Simulation summary

Crystal  Symmetry  Case  Method  Result
CuPt-ordered GaP0.5As0.5  -  +0.5% biaxial strain in the (0001) plane  GFN1-xTB (tight binding)  volume 23.3 Å³ per atom
PdZnInGa  I4mm  -  r2SCAN meta-GGA  mean ε2 over 800–2500 nm (interband only, no Drude term) 41
tetragonal Cu3NiSe4  I-42m  -  r2SCAN meta-GGA  nearest-neighbour bond length d(Ni–Se) 2.30 angstrom; nearest-neighbour bond length d(Cu–Se) 2.36 angstrom
rhombohedral Sc4PdPt2Zn  R-3m  -  r2SCAN meta-GGA  Drude plasma energy 4.8 eV; root mean square electron velocity on the Fermi surface 0.52 ×10⁶ m/s; total density of states at E_F (spin up + spin down) 0.59 per eV per atom; electron–phonon mass-enhancement parameter λ 0.55; transport e-ph coupling strength (λ_tr) 0.56; λ_tr-weighted median phonon energy 6.7 meV